We ran r2SCAN on trigonal Zr5NCl3 in P-3m1, no. 164 and found that its unit cell volume is 373.9 Å³ and its number of atoms in the cell is 18.

We ran PBEsol on orthorhombic BaMgHfZrO6 in Pmmm, no. 47 and found that its conventional cell volume (10 atoms) is 139.2 Å³.

When tetragonal LaCuCoGe2 in I-4m2, no. 119 is calculated with PET-OMat-S (machine-learned potential), the unit cell volume (Z = 2) is 178.9 Å³.

We ran r2SCAN on tetragonal InAlSb2 in P-4m2, no. 115 and found that its unit cell volume is 128.8 Å³ and its number of formula units Z is 1.

When trigonal TaRh2B2 in P31, no. 144 is calculated with PBE, the unit cell volume (15 atoms) is 171.3 Å³.

We ran PET-OMAD-S (machine-learned potential) on tetragonal Ga2NAs in P-4m2, no. 115 and found that its cell volume V (Z = 1) is 65.66 Å³.

When LaRu2FeO6 in R3 is calculated with PBEsol (remark: doubtful), the volume of the unit cell (hexagonal axes) is 338.9 Å³ and the number of formula units Z is 3.

We ran r2SCAN+rVV10 on trigonal InSc3N3Sb in P3m1, no. 156 and found that its conventional cell volume (8 atoms) is 150.1 Å³.